Simulation summary

With r2SCAN, we obtain for KBiP2S6 [R3] a formation energy from the elements of -0.58 eV/atom.

With r2SCAN, we obtain for Ti5NbSn2 [P-4m2] a formation energy from the elements of -0.32 eV/atom.

Calculations on MoZn2 [Fd-3m] with r2SCAN yield a formation energy from the elements of -0.02 eV/atom.

Calculations on the Zr-Ag-In compound Zr6AgIn [Pm-3] with HSE06 yield a formation energy from the elements of -0.12 eV/atom.

Calculations on YP5 (yttrium phosphide) [P21/m] with r2SCAN yield a formation energy from the elements of -0.66 eV/atom.

Calculations on Y2Pt2Ge (yttrium platinum germanide) [C2/c] with r2SCAN yield a formation energy from the elements of -1.18 eV/atom.

With rev-vdW-DF2, we obtain for the Sr-Cu compound Sr2Cu [I4/mcm] (remark: doubtful: it includes the strain energy of another functional's geometry) a formation energy from the elements of -0.02 eV/atom.

Calculations on CsPuI6 (cesium plutonium iodide) [P-1] with r2SCAN+U yield a formation energy from the elements of -1.08 eV/atom.